| crystal | space group | case | theory | remark | result |
|---|---|---|---|---|---|
| (1 0 0) monoclinic CsGaC9Te2 surface | P2_1/c | - | r2SCAN+rVV10 | - | E_surf 0.11 J/m^2 |
| tetragonal CoNi3Pt2 | P4/mmm | - | r2SCAN | - | K_0 229 GPa |
| tetragonal LaGdCu2O2Te2 | P4mm | - | r2SCAN | - | electric field gradient V_zz at La 8.05 ×10²¹ V/m²; η_Q(La) 0.00; magnitude of e²qQ/h at the La site 40.1 MHz; maximum lanthanum nuclear quadrupole resonance (NQR) frequency 8.59 MHz; electric field gradient V_zz at Gd 19.2 ×10²¹ V/m²; η_Q(Gd) 0.00 |
| RbNaReH9 | Pnma | - | r2SCAN | - | enthalpy of formation -0.31 eV per atom |
| MgZnS2 | Pna21 | - | r2SCAN | signs depend on the cell's orientation | piezoelectric modulus d15 -7.8 pC/N; piezoelectric modulus d24 -6.8 pC/N; piezoelectric modulus d31 -2.8 pC/N; piezoelectric modulus d32 -3.2 pC/N; piezoelectric modulus d33 5.9 pC/N |
| pyrite-type PtP2 | Pa-3 | at a temperature of 300 K | r2SCAN | - | frequency at 50% cumulative lattice thermal conductivity for 100 nm grains 116 cm-1; frequency at 90% cumulative lattice thermal conductivity for 100 nm grains 272 cm-1 |
| triclinic Mg2B2O5 | P-1 | Be atom occupying a B lattice site, Wyckoff position 2i (0.16, 0.12, 0.83), at the chemical potential limit that most favours the defect | r2SCAN with HSE06 band edges | further charges may be stable | charge-state +1 formation energy (E_F at the VB maximum) 2.10 eV; charge-state 0 formation energy (E_F at the VB maximum) 1.66 eV; charge-state -1 formation energy (E_F at the VB maximum) 3.90 eV |
| tetragonal CaCoRuP2 | I-4m2 | - | r2SCAN | - | NN Co–P separation 2.26 angstrom; NN Ru–P separation 2.26 angstrom; NN Ca–P separation 3.11 angstrom |
| tetragonal Li2TaNbO6 | P4mm | O vacancy defect, 1a (0, 0, 0.71) | HSE06 | further charges may be stable; The perfect crystal gains by a distortion that a defect or a carrier set off in another calculation, so it is probably unstable at 0 K, and these numbers are for the undistorted form | E(2+/+) - E_VBM 3.50 eV; E_CBM - E(2+/+) 0.04 eV; E(+/0) - E_VBM 3.54 eV; E_CBM - E(+/0) 0.00 eV |
| Li2SnF6 | P-31m | - | derived from the RPA on formation and cohesion (on r2SCAN's orbitals) | - | RPA formation energy per F atom -4.41 eV |
| monoclinic Sc2HfN3 | C2/m | - | r2SCAN | - | K_0 234 GPa |
| TaNbRhIr | I-4m2 | - | r2SCAN | - | ε_2^inter(0.5 eV) 81; ε_2^inter(0.75 eV) 28; ε_2^inter(1 eV) 19; ε_2^inter(1.25 eV) 11; ε_2^inter(1.5 eV) 12; ε_2^inter(2 eV) 25 |
| tetragonal Sc2InSn3 | I4_1/amd | - | r2SCAN | - | ε_2^inter(3 eV) 18; ε_2^inter(5 eV) 9.6 |
| trigonal Y3MgAl2 | P-3m1 | - | r2SCAN | - | resistivity–mean free path product along the worst axis 27.7 ×10⁻¹⁶ Ω m² |
| orthorhombic CsPdCl3 | Ibam | free carriers (electrons) | HSE06 with spin–orbit coupling | - | Seebeck coefficient (1e+18 cm⁻³ doping, 300 K) -659 μV/K; Seebeck coefficient (1e+19 cm⁻³ doping, 300 K) -461 μV/K; Seebeck coefficient (1e+20 cm⁻³ doping, 300 K) -273 μV/K; Seebeck coefficient (1e+21 cm⁻³ doping, 300 K) -115 μV/K |
| tetragonal Ca2RhPt3Ga4 | P-4m2 | neutral Pt vacancy defect (4-fold site), supercell of 30 atoms | r2SCAN | - | DOS within ~0.4 eV of E_F 0.401 states/eV per atom |
| trigonal La2Au6Ga | P-3m1 | - | r2SCAN | - | width of the energy range where the principal components of Re ε differ in sign 0.00 eV; average interband ε₂ between 800 and 2500 nm 45 |
| Fe2NiGa inverse Heusler alloy | - | neutral Ni vacancy defect, supercell of 32 atoms | PBEsol | - | mean radial shift ⟨Δr⟩ of the defect's first neighbours (negative if inward) -0.110 angstrom; largest displacement magnitude among host-lattice atoms 0.124 angstrom |
| tetragonal Li6GeSbSeS | I4mm | - | vdW-DF3-opt2 | - | magnetic moment 0.00 μ_B/atom |
| cubic ZnBe3Se4 | P-43m | Ce atom occupying a Zn lattice site | r2SCAN with HSE06 band edges | - | ZPL position for hole capture by a center of charge 0 2.85 eV; structural relaxation energy after a defect of charge 0 captures a hole 0.56 eV; luminescence band maximum for radiative capture of a hole by the defect with charge 0 2.28 eV; full width at half maximum of the emission band at 300 K for hole capture at charge 0 0.44 eV |
| rhombohedral SrHfSb2 | R-3m | - | r2SCAN+rVV10 | - | ε_2^inter(0.5 eV) 2.1; ε_2^inter(0.75 eV) 2.9; ε_2^inter(1 eV) 20; ε_2^inter(1.25 eV) 21; ε_2^inter(1.5 eV) 19; ε_2^inter(2 eV) 9.4 |
| monoclinic MnVO4 | C2/m | - | r2SCAN+U | - | crystallographic density D_x 3.95 g cm⁻³; decomposition energy ΔE_d (compound minus competing phases) 18 meV/atom |
| monoclinic Pb2TeO5 | C2/c | - | HSE06 | - | enthalpy of formation -1.07 eV per atom |
| La2BiO2 | I4/mmm | +2.25% shear strain between [001] and [100] | mBEEF | - | DOS within ~0.2 eV of E_F 0.153 states/eV per atom |
| rhombohedral CaAl2As2 | R-3m | - | r2SCAN | - | α_e 0.500; stabilisation energy of the electron polaron 17 meV; electron polaron effective mass 0.39 m0; hole Fröhlich coupling constant 0.344; binding energy of the hole polaron 12 meV; m_pol (holes) 0.22 m0 |
| trigonal Sn2ZrS4Te2 | P-3m1 | - | r2SCAN+rVV10 | - | crystallographic density D_x 5.050 g cm⁻³; mean NN distance 2.671 angstrom; lattice parameter a 3.794 angstrom; c-axis length 18.78 angstrom; avg. NN distance at the Sn site (3 neighbors) 2.616 angstrom |
| ZnZr(SO4)3 | R3c | - | r2SCAN | has imaginary modes | clamped-ion dielectric permittivity ε(∞) 2.66; optical index n 1.63; birefringence Δn 0.023; reflectance in the transparent region below the gap 0.057; high-frequency polarizability α_∞ 21.2 Å³ per formula unit; highest longitudinal-optic (LO) polar mode frequency 1324 cm-1 |
| monoclinic TlRe2O2F6 | C2/m | - | r2SCAN | - | atomic volume 14.5 Å^3/atom |
| tetragonal Cs2HgTe2 | I4/mmm | - | r2SCAN+rVV10 | - | n-type DOS effective mass 0.53 m0; effective density of states in the conduction band at 300 K 9.6e+18 cm^-3; E_CB2 − E_CB1 1.62 eV; valence-band hole effective mass 1.4 m0; hole DOS mass m_dh 2.5 m0; valence-band effective DOS at 300 K 1e+20 cm^-3 |
| Pt2Si(100) [I4/mmm] on a PbSe(100) [Fm-3m] substrate | - | - | r2SCAN+rVV10 with HSE06 band edges | this method failed a lab check: a barrier's change between two metals on one substrate | hole barrier height 0.23 eV |
| tetragonal Ba4SrCl10 | I4/m | - | r2SCAN+rVV10 | - | effective mass of holes in the a–b plane 1.5 m0; m_h* (∥ c) 1.4 m0 |
| PtS2(0001) [P-3m1]/SnS(100) [Pnma] stack | - | - | r2SCAN+rVV10 | - | ideal work of separation 0.41 J/m^2; shortest interatomic distance across the interface 3.16 angstrom; potential step due to the interface dipole 0.58 eV |